First-principles data

Task: estimate the r²SCAN result for rhombohedral Ba6Pt2Se (R3).
Answer: E above hull 94 meV per atom, E_coh 3.84 eV/atom, DOS(E_F) 0.75 per eV per atom, bare Sommerfeld coefficient 15.93 mJ/(mol K²), density ρ 5.15 g/cc and formation energy E_f calculated with spin–orbit coupling (SOC) -0.904 eV/atom

Q: What does r²SCAN give for scheelite-type BaWO4 (I41/a)?
A: The mean linear expansion coefficient α at 300 K is 11.48 10⁻⁶/K, the Grüneisen coefficient at a temperature of 300 K is 1.140, the constant-pressure heat capacity at 300 K is 117.42 J/(mol K) and the entropy at 298.15 K is 153.84 J/(mol K).
In experiments on it, the linear thermal expansion coefficient is 18.35 10⁻⁶/K (scheelite, along c, 303 K, X-ray powder diffraction), the heat capacity is 133.8 J/(mol K) (298 K) and the standard entropy is 154.1 J/(mol K) (298 K).